DFT results

crystal; symmetry; theory; remark; result
BaCu2O2; I41/amd, no. 141; optB88-vdW; -; "unit cell volume 332.7 Å³; number of atoms in the cell 20"
cubic BP; -; LDA+SOC; -; unit cell volume (8 atoms) 91.04 Å³
Mg4Pd5Bi; P4/mmm, no. 123; r2SCAN; -; "unit cell volume 168.1 Å³; number of formula units Z 1; volume per atom 16.81 Å³"
Tm5Si3C; P63/mcm, no. 193; r2SCAN; -; "unit cell volume 374.9 Å³; number of formula units Z 2"
Ag3Al5; P2/m, no. 10; EAM (force field); doubtful: it relaxed to a cell whose proportions differ from the given one's by over 8%; "unit cell volume 133.3 Å³; number of formula units Z 1"
CaMnO2; P21/m, no. 11; r²SCAN+U; -; unit cell volume (16 atoms) 197.0 Å³
NaLiTiS3; Cm; r²SCAN+rVV10; -; "unit cell volume 221.2 Å³; number of atoms in the cell 12"
Sr2PH; P3m1, no. 156; vdW-DF-cx; -; "unit cell volume (Z = 1) 115.5 Å³; volume per atom 28.88 Å³"
FePtSe4; P21/c, no. 14; HSE06; doubtful: it relaxed to a cell whose proportions differ from the given one's by over 8%; "unit cell volume 219.3 Å³; number of atoms in the cell 12"
Ba2PmMoO6; C2/m, no. 12; r²SCAN+U; -; unit cell volume (Z = 2) 310.0 Å³
MgAgCrF6; P321, no. 150; PBE+U; -; "unit cell volume 346.1 Å³; number of atoms in the cell 27"
CsBa2O6At; R-3, no. 148; PET-MAD-S 1.6 (machine-learned potential); -; "unit cell volume (hexagonal axes, 30 atoms) 590.3 Å³; volume per atom 19.68 Å³"
Sn4Zn4Se7Te; P3m1, no. 156; PET-OMat-S (machine-learned potential); -; "unit cell volume (16 atoms) 496.3 Å³; volume per atom 31.02 Å³"
BaNi2Si; R-3m; MACE-MPA-0 (machine-learned potential); -; "unit cell volume (hexagonal axes) 243.3 Å³; number of atoms in the cell 12"
BaSO4; Imma; HSE06; -; "unit cell volume 381.8 Å³; number of formula units Z 4"
Sn2ScSbS5; R3m, no. 160; LDA; -; "unit cell volume (hexagonal axes, Z = 3) 614.5 Å³; volume per atom 22.76 Å³"